Computed values

r²SCAN+U gives SrLaCoO$_4$ (P$\bar{1}$, no. 2) a saturation magnetisation μ_0M_s of 0.00 T and a magnetic energy difference ΔE = E$_{other}$ − E$_{FM}$ (lowest-energy other order) of -240 meV per magnetic atom.
r²SCAN predicts that CuBr (P4/nmm) has an ε$_{inf}$ of 4.35, a lowest optical phonon frequency at Γ of 40 1/cm, a highest phonon frequency at Γ with the non-analytical term correction of 181 1/cm and an average polar-mode frequency ⟨ω⟩ of 70 1/cm. Experimentally, CuBr (zincblende, F-43m) has an electronic permittivity of 4.08.